Compound; Space group; Case; Method; Remark; Result
WMoTaC3; P-6; -; HISS; -; theoretical E_gap 0.0 eV
SmTe2 (samarium ditelluride); P4/nmm, no. 129; hole-type charge carriers; r2SCAN + SOC; The undoped crystal's own electrons and holes change the coefficient by 10 μV/K or more up to 10²⁰ per cm³ at 300 K, up to 10²¹ at 600 K and up to 10²¹ at 900 K, and the second set's often at heavier doping and lower temperature too. Those values hang on the overlap, and on giving electrons and holes the same relaxation time. r2SCAN can close a real gap; "(PF/τ)_max (300 K) 0.095 ×10¹⁰ W/(m K² s); (PF/τ)_max (600 K) 0.15 ×10¹⁰ W/(m K² s); (PF/τ)_max (900 K) 0.15 ×10¹⁰ W/(m K² s)"
NiPd4Pt; C2/m, no. 12; -; r²SCAN; -; "saturation magnetization 0.38 T; spin polarisation at the Fermi level -55 %"
Mn3Co3Ni2; Immm; -; WC; -; "DOS within ~0.2 eV of EF 1.058 states/eV per atom; spin polarisation in the vicinity of the Fermi level 31.49 %; highest spin moment of any atom 2.677 μ_B"
Cs3Te2S; P-62m; -; HSE; -; theoretical E_gap 1.4 eV
La3ScO6; R-3, no. 148; at T = 300 K; r²SCAN; -; "frequency at 50% cumulative lattice thermal conductivity 48 1/cm; frequency at 90% cumulative lattice thermal conductivity 121 1/cm"
Bi2MgS4; C2/m; (001) surface, ending in S over Bi, from the bulk band edges; HSE; -; surface electron affinity (EA) 3.4 eV
Ti5SnSi2; I4/mcm; -; r²SCAN; metallic, and in good metals electrons carry most of the heat; "Pugh ratio (K/G) 1.69; longitudinal speed of sound 6.57 km/s; transverse sound velocity 3.78 km/s; mean sound velocity vm 4.20 km/s; ΘD 490 K; κ_min 1.2 W/(m K)"
ottemannite Sn2S3; Pnma; F on S's site, site 4c at 0.28 0.25 0.71; DD-RSH-CAM; -; "(1+/1-) transition level above the valence band 0.96 eV; (1+/1-) transition level below the conduction band 0.51 eV"
Sc4Bi2SbSe; P2/m, no. 10; 121Sb nuclear gamma resonance (NGR) spectrum; r2SCAN+rVV10; -; "Sb isomer shift relative to InSb 1.52 mm/s; quadrupolar coupling constant at the Sb nucleus -0.30 mm/s; Vzz at the Sb nucleus 0.69 ×10²¹ V/m²; EFG asymmetry parameter η at the Sb site 0.71"
Lu2Ni3Si5; Ibam; -; r²SCAN; -; formation energy per atom -0.8 eV atom⁻¹
SrPuO2(SeO3)2; P-1; -; r2SCAN+U; -; "Vzz at the Sr nucleus 6.68 ×10²¹ V/m²; EFG asymmetry parameter η at the Sr site 0.75; Sr NQCC (absolute value) 49.2 MHz; position of the highest-frequency peak in the strontium NQR spectrum 7.82 MHz"
tetragonal SnO2(100)/cubic CaF2(111) heterojunction; -; -; r2SCAN+rVV10 with HSE06 band edges; -; "VBO (film − the substrate) 1.79 eV; CBO (film − the substrate) -4.85 eV"
BaMgNiGa2; P4/mmm, no. 123; -; r²SCAN; -; "CIE L* 80; a* value -2; b* value 2; CIELAB chroma C* 3"
(112) ScPt5Si surface; P4/mmm, no. 123; -; RPBE; -; RPBE molecular adsorption energy of CO2 -0.11 eV
C8H8Br4; P21/c; at 2 GPa; PET-OMat-S+D3(BJ) (machine-learned potential); -; wavenumber of the lowest-lying optical phonon at the Brillouin zone centre (negative if imaginary) 32.65 1/cm